Computed values

Crystal; Symmetry; Functional; Highest zero-field quadrupole resonance frequency of the H nuclei [MHz]
Rb2SrMgH6; Fm-3m; r2SCAN; 0.023